Simulation summary

CuVO3(010) surface (space group Cm) (11.0 Å slab) was studied in LDA, where its surface EA equals 5.00 eV. MgCr2C (space group P6_3/mmc) was studied in r2SCAN, where its net spin moment equals 0.00 μB/atom. Within r2SCAN, V4AuInC2 (space group P-6m2) is found to have an imaginary part of the dielectric constant due to interband transitions at 0.5 eV of 37, an imaginary part of the dielectric constant due to interband transitions at 0.75 eV of 62, an imaginary part of the dielectric constant due to interband transitions at 1 eV of 41, an imaginary part of the dielectric constant due to interband transitions at 1.25 eV of 28, an imaginary part of the dielectric constant due to interband transitions at 1.5 eV of 30 and an imaginary part of the dielectric constant due to interband transitions at 2 eV of 27. Within r2SCAN, CsRb2F3 (space group Immm) is found to have a DOS effective mass md* of the conduction band of 0.46 m₀, a NC (300 K) of 7.8e+18 per cm³, a spacing of the two lowest CBs of 1.44 eV, a hole mass of 1.9 m₀, a mdh* of 10 m₀ and a Nv at 300 K of 8.1e+20 per cm³.